Calculated properties

[r2SCAN] Ca₂IrCuN [P4/mmm, #123], Sb_Ir, 1 in 6: lattice constant a = 4.965 Å, lattice parameter c = 3.864 Å, mean dopant-site bond length (CN = 2) = 2.208 Å, relative change in volume per atom = 2.365 %
[HSE06] HgTa₂O₆ [Pbcn, #60]: calculated E_g^dir = 3.74 eV, calculated E_g (with SOC) = 3.66 eV, ρ_calc = 9.68 g/cm³, formation energy with respect to competing phases = 49 meV atom⁻¹
[optB88-vdW] HfTe [P63mc] (remark: doubtful: the k-mesh, or the interpolation on it, may be too coarse): N(E) within ~0.2 eV of E_F = 0.678 states/eV per atom, mean Fermi velocity ⟨v_F⟩ = 1.705 10⁵ m/s
[r²SCAN+U] CaFe3Ti4O12 [Im-3]: Pugh's ductility index (B/G) = 1.93, longitudinal acoustic velocity = 8.85 km s⁻¹, transverse speed of sound = 4.90 km s⁻¹, Debye sound velocity v_D = 5.46 km s⁻¹, Debye temp. = 743 K, glass limit of κ_lat = 2.2 W/(m·K)
[r2SCAN] CaZn17Al [R3m]: worst-axis resistivity scaling figure of merit ρ_0 × λ = 15.7 ×10⁻¹⁶ Ω m²
[r²SCAN+D3(BJ)] O [Cmcm], started as Cmcm: Voigt–Reuss–Hill shear modulus = 6.10 GPa, isotropic Young's modulus in the Voigt–Reuss–Hill (VRH) scheme = 16.22 GPa, Poisson's ratio ν_H in the Hill approximation = 0.330
[r2SCAN] Ca₂Pb₂TeS₃ [I4/mmm, #139]: transverse acoustic velocity v_T in polycrystalline form = 2.159 km s⁻¹, Debye temperature from elastic wave velocities = 237.8 K
[r2SCAN] Y₂VIr₃ [R-3m, #166]: bulk elastic modulus = 186 GPa
[r²SCAN with HSE06 band edges] Ba₄La₃F₁₇ [P1, #1], Y_Ba, site 1a at 0.43 0.84 0.7, in the growth that favours it most: defect formation energy at the valence band maximum (q = +1) = -5.99 eV, defect formation energy at the valence band maximum (q = -1) = 8.37 eV
[HSE06] Na₂RuH₂F₈ [C2/m, #12]: calculated energy gap = 2.57 eV
[r2SCAN] Sr₆YSc(BO₃)₆ [R-3, #148]: lattice thermal conductivity along the a axis at 300 K from the Boltzmann transport equation with r2SCAN = 1.50 W/(m·K), r2SCAN lattice thermal conductivity κ_L in the b direction at 300 K from the phonon Boltzmann equation = 1.50 W/(m·K), lattice thermal conductivity κ_L in the c direction at 300 K from the phonon BTE with the r2SCAN functional = 1.77 W/(m·K), r2SCAN BTE mean free path Λ_50 at 50% thermal conductivity accumulation at 300 K = 13.0 nm, isotopically pure average lattice thermal conductivity at 300 K (r2SCAN, BTE) = 1.60 W/(m·K), τ_4ph⁻¹/τ_tot⁻¹ for heat-carrying modes (r2SCAN-BTE, T = 300 K) = 15.5 %
[r²SCAN+rVV10] Sr2GaSbAs [P21/m]: principal component of the electric field gradient at the gallium site = -4.71 ×10²¹ V/m², EFG asymmetry parameter η at the Ga site = 0.12, magnitude of e²qQ/h at the Ga site = 19.5 MHz, highest zero-field quadrupole resonance frequency of the Ga nuclei = 9.76 MHz, principal component of the electric field gradient at the antimony site = -15.5 ×10²¹ V/m², EFG asymmetry parameter η at the Sb site = 0.96
[r²SCAN+D3(BJ)] Zr4P2Se3S [Pm]: V/N = 21.9 Å³/atom
[r²SCAN+rVV10 shifted to the HSE06 gap] CdPuCl6 [C2/m]: calculated absorption onset relative to the band gap = 0.04 eV, photon energy hν at the 10 per micron onset of direct absorption = 3.46 eV, direct contribution to the absorption coefficient at 589 nm = 0.00 per μm, photovoltaic efficiency limit of a 0.5 μm film from direct optical transitions = 9.3 %
[GW (G0W0@r²SCAN)] CsCdAuS₂ [Cmme, #67]: calculated E_g^dir = 3.91 eV, quasiparticle weight at the valence band maximum = 0.78, quasiparticle residue at the bottom of the conduction band = 0.82, calculated E_g (with SOC) = 3.53 eV, calculated direct band gap with SOC = 3.67 eV; vs experiment: CsCdAuS2 (phase not stated): band gap 3.0 eV
[HSE06] ZrCuSiAs-type LaZnAsO, Mg_La: trap level E_t − E_v (0/1-) = 0.01 eV, trap depth E_c − E_t (0/1-) = 1.29 eV